First-principles data

Within r²SCAN, Ca2RhGa6 (C2/m, #12) is found to have an unscreened free-electron (Drude) plasma energy of 3.74 eV, an unscreened plasma energy (minimum over polarisation directions) of 3.34 eV, a lowest plasmon energy ħω_pl of 13.80 eV, a plasmonic FOM (−Re ε/Im ε) at 633 nm of 0.19, a solar absorptance of an opaque sample of 38 % and a luminous transmittance of a 10 nm thick film of 18 %.

KHgMnBr5 (C2/c, #15) was studied in r²SCAN+U+rVV10, where its Br 4p PDOS per atom integrated over occupied states equals 5.6 and its mean energy of the filled bromine 4p states measured from the valence band edge equals -1.57 eV.

elpasolite Rb2NaCrF6 was studied in HSE, where its theoretical energy band gap equals 5.84 eV.

Conduction-band electrons in SrY2GeN4 (Cmcm, #63) was studied in r²SCAN + spin-orbit coupling, where its 600 K Seebeck coefficient when doped to 1e+18 carriers per cubic centimeter equals -506 μV K⁻¹, its 600 K Seebeck coefficient when doped to 1e+19 carriers per cubic centimeter equals -311 μV K⁻¹, its 600 K Seebeck coefficient when doped to 1e+20 carriers per cubic centimeter equals -138 μV K⁻¹ and its 600 K Seebeck coefficient when doped to 1e+21 carriers per cubic centimeter equals -51 μV K⁻¹.

the indium monoxide (100) surface (I4/mmm, #139) (outermost layer InO, subsurface InO, from the bulk band edges) was studied in r²SCAN, where its surface IP equals 4.97 eV.

Within r²SCAN, Am2ReO5 (I4/m, #87) is found to have a volume per atom of 13.9 Å3/atom.

Within r²SCAN+rVV10, a neutral As vacancy in SiAsSe3 (R-3) (As-rich) is found to have a formation energy E_f of 1.50 eV.

Al2TeS4 (C2/m) (+1.5% shear strain between [010] and [100]) was studied in HSE06+D3, where its mean nearest-neighbor separation equals 2.294 Å, its shortest Al–neighbor distance in the first coordination shell equals 2.194 Å and its longest Al–neighbour distance in the first coordination sphere equals 2.308 Å.

A self-trapped hole polaron in cubic zirconium oxysulfide was studied in r²SCAN (remark: no self-trapped carrier was found), where its polaron binding energy equals 0.00 eV.

Within r²SCAN, KLiSi2O5 (P21, #4) (300 K) is found to have a median heat-carrier speed in the least thermally conductive direction of 1.6 km/s and a median relaxation time of heat-carrying phonons along the lowest-κ direction of 2.6 ps.

The neutral V_Ta defect in La3TaO7 (P-1, #2) (Ta-rich growth, Wyckoff site 1b at x = 0, y = 0, z = 0.5) was studied in r²SCAN, where its defect formation energy without geometry optimisation equals 20.21 eV and its variation of the total magnetic moment equals 1 Bohr magnetons.

La2RuIr3Sb4 (P-4m2, #115) was studied in r²SCAN, where its modulus of rigidity equals 50.8 GPa, its tensile modulus equals 136 GPa, its Poisson coefficient equals 0.34, its D_calc equals 11 g/cm3, its K equals 141 GPa and its universal anisotropy factor AU equals 0.04.

CsLiTiF6 (Pbcn) was studied in r²SCAN, where its EFG tensor eigenvalue Vzz for Li equals -0.049 ×10²¹ V/m², its asymmetry parameter of the electric field gradient at Li equals 0.91, its size of the Li NMR quadrupolar coupling CQ equals 0.048 MHz, its highest NQR transition frequency for Li equals 0.027 MHz, its EFG tensor eigenvalue Vzz for Ti equals 1.16 ×10²¹ V/m² and its asymmetry parameter of the electric field gradient at Ti equals 0.78.

Ni2(O3)(SO4) (Pmn21) was studied in r²SCAN+U, where its bulk elastic modulus equals 96 GPa.

Within r²SCAN, Cd2GeP4 (Pnma) is found to have an EFG tensor eigenvalue Vzz for Cd of 11.4 ×10²¹ V/m², an asymmetry parameter of the electric field gradient at Cd of 0.06, an EFG tensor eigenvalue Vzz for Ge of -2.28 ×10²¹ V/m², an asymmetry parameter of the electric field gradient at Ge of 0.38, a size of the Ge NMR quadrupolar coupling CQ of 10.8 MHz and a highest NQR transition frequency for Ge of 1.78 MHz.

Within r²SCAN+rVV10, TiSiTe3 (R-3) is found to have a convex hull distance ΔE_hull of 31 meV/atom, an E_coh of 3.95 eV/atom, a D_calc of 5.32 g/cm3 and a heat of formation with spin-orbit effects included of -0.491 eV/atom.

Within r²SCAN, La5Sn2O12 (C2/m, #12) (remark: may be too low, without LO-TO splitting) is found to have a high-frequency edge of the phonon DOS of 610 cm^-1.

ordered Cs0.5Rb0.5VN2 (F-43m, #216) (-2.4% isotropic strain within the (001) plane) was studied in HSE12, where its theoretical energy band gap equals 1.52 eV.

Within r²SCAN+U, Cu2NiGeO4 (P2/m, #10) is found to have an E_form of -1.28 eV/atom.

Within HSE, Sr2YZrO6 (P21/c, #14) is found to have a theoretical energy gap for one spin direction of 6.34 eV.

Within r²SCAN, RhIn2Sn (Cmcm, #63) is found to have an EFG tensor eigenvalue Vzz for Sn of 23.6 ×10²¹ V/m² and an asymmetry parameter of the electric field gradient at Sn of 0.62.

Within r²SCAN+U shifted to the HSE06 gap, SrTiF5 (P21/c, #14) is found to have a direct optical absorption onset E_onset at 1 μm⁻¹ of 5.24 eV, a theoretical energy difference ΔE (absorption onset minus band gap) of 1.93 eV, a direct optical absorption onset E_onset at 10 μm⁻¹ of 8.15 eV, a linear absorption coefficient (direct transitions, 589 nm) of 0.00 per μm and an ideal solar cell efficiency for a 0.5 μm thick absorber with direct absorption only of 0.2 %.

Within HSE, the Se_Si defect in amorphous silicon-oxygen (33.3 at.% Si and 66.7 at.% O) (mean of the individual site values) (remark: this method failed its lab check; a learned potential made the glass; HSE06 spreads holes too much in silica) is found to have an effective U for charge state +1 of 0.51 eV and an effective U for charge state 0 of 4.38 eV.

Within r²SCAN+rVV10, TlEuPS4 (Pnma) is found to have an electron effective mass me* along the a direction of 0.56 m_0, a conduction-band effective mass along c of 0.59 m_0 and an electron effective mass along [010] of 0.86 m_0.